Calculated properties

Task: estimate the r²SCAN result for triclinic ZnS2O7 (P-1, #2) (calculated at 300 K).
Answer: C_V 2.01 MJ/(m³ K)

Q: What does r²SCAN give for tetragonal AlPO4 (I-4, #82) (calculated at 300 K)?
A: The C_V is 1.62 MJ/(m³ K).

Q: What does r²SCAN give for CaAgVO4 (Pnma) (at 300 K)?
A: The C_V is 2.35 MJ/(m³ K).

Task: estimate the r2SCAN+U result for monoclinic CoSO4·H2O (C2/c, #15) (calculated at 300 K).
Answer: C_V 2.40 MJ/(m³ K)